Within r2SCAN+rVV10, Cu2BeGeSe4 [No. 31] is found to have a D_calc of 5.44 g/cm^3 and an energy of cohesion of 3.81 eV per atom.
Within PBEsol, Ag3Te6BrCl2 [No. 1] (3 GPa) is found to have a D_calc of 6.818 g/cm^3, a mean nearest-neighbor separation of 2.738 angstrom, a minimum first-shell distance around Cl of 2.804 angstrom, a maximum first-shell Cl–neighbour separation r_max of 2.929 angstrom and a volume strain ε_V of -10.99 %.